Q: What does PET-OMAD-S (machine-learned potential) give for SnPbSi2O8 (space group C2/m)?
A: The lowest zone-centre optic mode frequency (negative when imaginary) is 92.09 cm-1, the direction-averaged CLTE at room temperature is 5.310 10⁻⁶/K, the mean Gruneisen parameter ⟨γ⟩ (300 K) is 1.204, the Cp at room temperature is 213.0 J/(mol K) and the 298.15 K entropy is 189.6 J/(mol K).

Q: What does PBEsol+DMFT give for La2Pd3CuGa4 (space group P-4m2)?
A: The coefficient of the T-linear term in the electronic heat capacity is 15.36 mJ/(mol K²).

Task: estimate the r2SCAN result for Rb2CuRhCl6 (space group Fm-3m).
Answer: Cv (T = 50 K) 108 J/(mol K), Cv (T = 100 K) 183 J/(mol K), Cv (T = 200 K) 228 J/(mol K), Cv (T = 298 K) 239 J/(mol K), Cv (T = 600 K) 247 J/(mol K) and Cv (T = 1000 K) 248 J/(mol K)

Task: estimate the r²SCAN+U result for YTiSi2O7 (space group C2).
Answer: phonon entropy Sph(50 K) 8 J/(mol K), phonon entropy Sph(100 K) 35 J/(mol K), phonon entropy Sph(200 K) 106 J/(mol K), phonon entropy Sph(298 K) 169 J/(mol K), phonon entropy Sph(600 K) 320 J/(mol K) and phonon entropy Sph(1000 K) 449 J/(mol K)

Task: estimate the PBEsol+DMFT result for NiAl6(0001) (space group R-3) (11.2 Å thin film).
Answer: coefficient of the T-linear term in the electronic heat capacity 8.484 mJ/(mol K²)

Q: What does PBEsol+DMFT give for Hf3Zr3CoBi2 (space group P-62m) (+0.5% (0001) biaxial strain)?
A: The coefficient of the T-linear term in the electronic heat capacity is 16.146 mJ/(mol K²).

Task: estimate the r2SCAN result for Rb2PtF6 (space group P-3m1).
Answer: phonon entropy Sph(50 K) 42.3 J/(mol K), phonon entropy Sph(100 K) 107.1 J/(mol K), phonon entropy Sph(200 K) 207.9 J/(mol K), phonon entropy Sph(298 K) 280.8 J/(mol K), phonon entropy Sph(600 K) 424.8 J/(mol K) and phonon entropy Sph(1000 K) 536.4 J/(mol K)

Q: What does r²SCAN, quasi-harmonic to first order, at constant pressure, with the electrons' part, if any give for Al10Si2O19 (space group Pm)?
A: The constant-pressure heat capacity Cp at room temperature computed with the r2SCAN functional is 487 J/(mol K).